| formula | symmetry | method | result |
|---|---|---|---|
| CaSn2 | Cmcm | DFT-PBEsol | unit-cell volume (12 atoms) 318.3 Å³ |
| AlGaPt | P42/mmc, #131 | DFT (r2SCAN) | unit-cell volume 103.5 Å³; number of formula units Z 2 |
| cubic perovskite HfPbO3 | - | DFT-PBE | unit-cell volume (Z = 1) 71.21 Å³; volume per atom 14.24 Å³ |
| RhIrMoTa | Pmmm, #47 | DFT (LDA) | unit-cell volume 58.57 Å³; number of atoms in the cell 4 |
| BiTeF | P3m1, #156 | HSE06+D3 | unit-cell volume 77.76 Å³; number of formula units Z 1; volume per atom 25.92 Å³ |
| HfGe | Fm-3m, #225 | MS2 | unit-cell volume (8 atoms) 154.6 Å³; volume per atom 19.33 Å³ |
| hcp Ho | P63/mmc, #194 | revPBE | unit-cell volume (2 atoms) 64.86 Å³ |
| Na7LiSe4 | P-43m | MACE-MPA-0 (machine-learned potential) | unit-cell volume 310.3 Å³; number of atoms in the cell 12 |